## Ba$_{2}$La$_{2}$O$_{5}$ (space group P2$_{1}$/c)
DFT (PBEsol) results
unit cell volume (18 atoms): 317.0 Å³

## Mn2Rb2Se6U (space group C2/m)
r2SCAN+rVV10 results
unit cell volume: 635.4 Å³
number of formula units Z: 2
volume per atom: 28.88 Å³

## Tl2Ge2Br3I3 (space group Cm)
DFT (PBEsol) results
unit cell volume: 745.1 Å³
number of atoms in the cell: 20

## Ir$_{2}$Ag$_{3}$ (space group R$\bar{3}$m)
HSE12s results
unit cell volume (hexagonal axes, Z = 3): 235.2 Å³
volume per atom: 15.68 Å³

## CsKSnCl$_{6}$ (space group F$\bar{4}$3m)
DFT (PBE) results
unit cell volume: 1155 Å³
number of atoms in the cell: 36

## ordered MoSe$_{1.75}$S$_{0.25}$ (space group R3m)
rev-vdW-DF2 results
unit cell volume (hexagonal axes, 36 atoms): 729.9 Å³

## LuAg$_{2}$ (space group I4/mmm)
DFT (r2SCAN) results
unit cell volume (6 atoms): 120.4 Å³

## ScZr$_{4}$B$_{6}$C$_{2}$ (space group R$\bar{3}$m)
DFT (r2SCAN) results
unit cell volume (hexagonal axes): 434.1 Å³
number of formula units Z: 3
volume per atom: 11.13 Å³

## Sr2Sn3O8 (space group C2/m)
DFT (r2SCAN) results
unit cell volume: 390.7 Å³
number of atoms in the cell: 26

## LaGa$_{2}$ (space group P6/mmm)
DFT (PBEsol) results
unit cell volume: 69.24 Å³
number of atoms in the cell: 3
volume per atom: 23.08 Å³

## gray As
r2SCAN+rVV10 results
unit cell volume (hexagonal axes): 131.3 Å³
number of atoms in the cell: 6

## Al$_{4}$Ga$_{2}$As$_{3}$I$_{3}$ (space group Cm)
rVV10 results
unit cell volume: 704.4 Å³
number of formula units Z: 2